Calculated properties

According to r2SCAN, GaPt5Ti6 [C2/m, #12] has an average Bader volume of Ti of 10.1 Å³, an average Bader volume of Pt of 21.6 Å³ and an average Bader volume of Ga of 16.4 Å³.
According to r2SCAN, MnMo3V4 [P4/mmm, #123] has an average Bader volume of V of 11.0 Å³, an average Bader volume of Mo of 17.9 Å³ and an average Bader volume of Mn of 15.0 Å³.